Calculated properties

GGA-PBE run on Sr2BrClF2 in Pmma finished: unit-cell volume (12 atoms) = 258.7 Å³
r²SCAN run on YTh4N5 in R-3m finished: unit cell volume (hexagonal axes, Z = 3) = 503.7 Å³